Calculated properties

WMo2NiB3 in Cmcm was studied in LDA, where its formation energy per atom equals -0.53 eV atom⁻¹. rhombohedral cesium holmium sulfide (CsHoS$_2$) in R-3m (at a temperature of 600 K) was studied in r2SCAN+rVV10, where its grain-interior phonon thermal conductivity parallel to a at 100 nm grain size equals 1.7 W/mK, its lattice thermal conductivity κ$_L$ of an individual 100 nm crystallite along the b axis equals 1.7 W/mK and its lattice thermal conductivity κ$_L$ of an individual 100 nm crystallite along the c axis equals 1.0 W/mK. orthorhombic Pu$_2$ClF$_6$ in Immm was studied in r2SCAN, where its magnetization equals 0.76 T and its spin polarisation P(E$_F$) equals 100 %. rhombohedral cadmium mercury zinc sulfide (CdHgZn$_2$S$_4$) in R3m was studied in PBEsol, where its cell volume per atom equals 22.0 Å³/atom.